Computed values

* Al3GaP4 [P-43m]: CHGNet 0.3.0 (machine-learned potential) volume of the unit cell 167.5 Å³, number of atoms in the cell 8
* ZrRuCo2C [P4/mmm]: DFT-r2SCAN volume of the unit cell 59.66 Å³, number of atoms in the cell 5